Computed values

Within the RPA on formation and cohesion (on r2SCAN's orbitals), β-NaFeO2-type lithium gallium disulfide is found to have a cohesive energy by the RPA of 3.63 eV per atom and a formation energy by the RPA of -1.23 eV per atom.